Calculated properties

According to GGA-PBEsol, orthorhombic VCo5 (No. 65) (remark: doubtful) has a frequency of the lowest Γ-point optical mode (negative values denote imaginary frequencies) of 184.6 cm-1.

According to r2SCAN+rVV10, C18H32N4O4 (P-1) has an energy above the hull (EAH) of 81 meV/atom, a cohesive energy of 4.52 eV/atom and a D_calc of 1.26 g/cm3.

At the r2SCAN+rVV10 level, monoclinic C4H5N3S (No. 14) shows a m_e* along b of 6.6 m₀, an electron mass 2° off the [10−1] direction of 16 m₀ and an electron effective mass m* along a direction tilted 24° from the reciprocal axis a* of 21 m₀.

According to r²SCAN, rhombohedral YCd2BiO6 (No. 146) has a frequency of the lowest Γ-point optical mode (negative values denote imaginary frequencies) of 92.84 cm-1.

According to r²SCAN, EuLuSi4N7 (P63mc) has an effective density of states in the valence band at 300 K of 8.9e+20 cm^-3, a spacing between the uppermost valence band and the next one of like spin of 0.00 eV and a depth of the opposite-spin valence-band top below the VBM of 2.50 eV.

According to r²SCAN, rhombohedral Sc8PTe4S3 (No. 166) has an ω_p of 2.77 eV, a root-mean-square Fermi velocity of 4.15 ×10⁵ m/s, a product of electrical resistivity ρ and carrier mean free path λ of 29.5 ×10⁻¹⁶ Ω m², a smallest intraband plasma frequency of 1.57 eV, a maximum plasma frequency of 3.20 eV and a ρλ product along the best axis of 22.5 ×10⁻¹⁶ Ω m².

According to BLYP+D3(BJ), orthorhombic Zn3SSeTe (No. 44) has a bulk modulus B_0 of 57 GPa.

According to r²SCAN, tetragonal ordered Cd0.25Zn0.75O (No. 115) (+0.5% uniaxial strain parallel to [001]) has an average volume per atom of 12.8 Å³ per atom.